First-principles data

Calculations on NbFe6Sn6 (P6/mmm) with SevenNet-0 (machine-learned potential) yield a unit cell volume (13 atoms) of 218.7 Å³.
Calculations on Ga4AlP5 (Imm2) with PET-MAD-S 1.6 (machine-learned potential) yield a unit cell volume of 405.8 Å³ and a number of atoms in the cell of 20.
With r²SCAN, we obtain for Mg3RhPd2Ga3 (P-62m) a unit cell volume of 144.2 Å³ and a number of atoms in the cell of 9.
With PBEsol, we obtain for CaCl2 (Fm-3m) a unit cell volume (Z = 4) of 290.6 Å³ and a volume per atom of 24.22 Å³.
Calculations on LiGdAg2 (P4/mmm) with LAK yield a unit cell volume (4 atoms) of 94.74 Å³.
With HSE06, we obtain for AuHf2Ti9O24 (P2) a unit cell volume (72 atoms) of 764.6 Å³ and a volume per atom of 10.62 Å³.
With PET-MAD-S 1.6 (machine-learned potential), we obtain for Ge2Si3 (C2/c) a unit cell volume of 422.5 Å³ and a number of formula units Z of 4.
Calculations on B2O3 (I213) with PBE yield a unit cell volume (20 atoms) of 329.0 Å³.
With PBEsol, we obtain for MgRhCu2 (P4/mmm) a unit cell volume (4 atoms) of 52.35 Å³.
With PBE, we obtain for WMo (Cmmm) a unit cell volume of 63.77 Å³ and a number of formula units Z of 2.
With r²SCAN, we obtain for zincblende GaSb a unit cell volume (8 atoms) of 230.5 Å³.
Calculations on ThPd2Si2 (I4/mmm) with PET-OMat-S (machine-learned potential) yield a unit cell volume (Z = 2) of 179.5 Å³.
Calculations on Li2Mg(CO3)2 (P-1) with r²SCAN yield a unit cell volume (11 atoms) of 102.5 Å³.
With r2SCAN+rVV10, we obtain for Ca2CdTe3 (Cc) a unit cell volume (24 atoms) of 972.5 Å³.
With r²SCAN, we obtain for KLiSe (P-6m2) a unit cell volume (Z = 1) of 77.82 Å³.
Calculations on body-centered cubic La with LDA yield a unit cell volume of 66.56 Å³ and a number of atoms in the cell of 2.
With r2SCAN+rVV10, we obtain for ScSbS3 (Pnma) a unit cell volume (Z = 4) of 536.4 Å³.
With r²SCAN, we obtain for CeRuAsO (P4/nmm) a unit cell volume of 137.4 Å³ and a number of atoms in the cell of 8.
Calculations on Mg3Ni20B6 (Fm-3m) with r²SCAN yield a unit cell volume (Z = 4) of 1146 Å³.
Calculations on Li2ZnSiS4 (I-4) with mBEEF yield a unit cell volume of 309.5 Å³ and a number of formula units Z of 2.
With SevenNet-0 (machine-learned potential), we obtain for CuAgMnSiS4 (I-4) a unit cell volume (16 atoms) of 320.3 Å³.
Calculations on In2Ga3P3Sb2 (R3m) with PBEsol+D3(BJ) yield a unit cell volume (hexagonal axes) of 741.2 Å³ and a number of atoms in the cell of 30.
Calculations on Sc3InS6 (Cmc21) with PET-MAD-S 1.6 (machine-learned potential) yield a unit cell volume of 828.0 Å³, a number of atoms in the cell of 40 and a volume per atom of 20.70 Å³.
Calculations on InGaS2 (C2/c) with r2SCAN+SOC yield a unit cell volume of 397.7 Å³, a number of formula units Z of 4 and a volume per atom of 24.86 Å³.
With PET-OMAD-S (machine-learned potential), we obtain for MoSi2 (Pnma) a unit cell volume of 167.1 Å³ and a number of atoms in the cell of 12.
Calculations on MgZnO2 (P-6m2) with rigid-ion Morse (force field) yield a unit cell volume (4 atoms) of 44.06 Å³ and a volume per atom of 11.02 Å³.
With HSE06, we obtain for BaSrLi2Bi2Te6 (Pm) a unit cell volume of 405.8 Å³, a number of formula units Z of 1 and a volume per atom of 33.81 Å³.
With MACE-MPA-0 (machine-learned potential), we obtain for Mg2La3YO8 (Amm2) a unit cell volume of 376.5 Å³ and a number of atoms in the cell of 28.
With HSE06, we obtain for BPS4 (I222) a unit cell volume of 340.6 Å³ and a number of atoms in the cell of 12.
With PET-OMAD-S (machine-learned potential), we obtain for TaWMoP3 (P-6) a unit cell volume (6 atoms) of 87.40 Å³.
Calculations on A15 Cr3Si with r²SCAN yield a unit cell volume (Z = 2) of 91.68 Å³.
With r2SCAN+D4, we obtain for BiTeO (I4/mmm) a unit cell volume of 282.0 Å³, a number of formula units Z of 4 and a volume per atom of 23.50 Å³.